PBEsol predicts that Ca3Zn2Ga (P4/mmm) has a lowest q = 0 optical phonon frequency ν_opt (minus sign if imaginary) of 85.55 cm^-1.
HSE06 predicts that rhombohedral SeSiY₂ (R-3m) has a lowest q = 0 optical phonon frequency ν_opt (minus sign if imaginary) of 130.5 cm^-1.